Simulation summary

* Al2 Ba3 O9 Sc1 (space group #164): r2SCAN average DOS within approximately ±0.4 eV of the Fermi level 0.842 states/eV per atom
* Ca2AgZn3Sn4 (space group P-4m2), neutral Zn-on-Sn antisite (site 1 of 3), 30-atom cell: HSE06 average DOS within approximately ±0.4 eV of the Fermi level 0.241 states/eV per atom
* Ba4 Fe3 O12 Pb1 (space group #229): r2SCAN average DOS within approximately ±0.4 eV of the Fermi level 0.107 states/eV per atom, largest single-site spin moment (m_max) 3.341 μ_B
* Y6Bi2SbO6 (space group Fmmm): PBEsol (remark: doubtful: it relaxed to a cell whose proportions differ from the given one's by over 8%) average DOS within approximately ±0.4 eV of the Fermi level 0.140 states/eV per atom, ΔE_mix vs. I4/mmm Y2BiO2 and I4/mmm Y2SbO2 0.427 meV/atom